{"compound": "tetragonal Br5Cs2ITh", "space_group": "I4mm", "method": "r²SCAN", "a-axis lattice constant [angstrom]": 8.097, "lattice parameter c [angstrom]": 11.60}
{"compound": "monoclinic Al2Ti", "space_group": "P2/m", "method": "r²SCAN", "a-axis lattice constant [angstrom]": 4.901, "b-axis lattice constant [angstrom]": 2.852, "lattice parameter c [angstrom]": 6.889, "crystallographic density Dx [g/cm³]": 3.514, "mean nearest-neighbour distance [angstrom]": 2.733, "lattice angle β of the conventional cell [°]": 92.16, "measured": "Al2Ti (I41/amd): density = 3.512 g/cm³ (X-ray density)"}
{"compound": "monoclinic Se2Si", "space_group": "P21/c", "system": "silicon-site rhenium (Re_Si) (site 2 of 2), 1 in every 8 substituted", "method": "r²SCAN+D3(BJ)", "a-axis lattice constant [angstrom]": 6.315, "b-axis lattice constant [angstrom]": 16.98, "lattice parameter c [angstrom]": 6.268, "mean dopant-site bond length (CN = 4) [angstrom]": 2.361, "relative change in mean atomic volume [%]": 1.139}
{"compound": "trigonal AgAs2CdLa", "space_group": "P3m1", "method": "r²SCAN", "a-axis lattice constant [angstrom]": 4.429, "lattice parameter c [angstrom]": 7.157, "crystallographic density Dx [g/cm³]": 6.953, "mean nearest-neighbour distance [angstrom]": 2.777}